With DFT (r2SCAN), we obtain for the Mg-Ru-Ga compound Mg3RuGa2 (#71) a unit cell volume (Z = 2) of 212.4 Å³.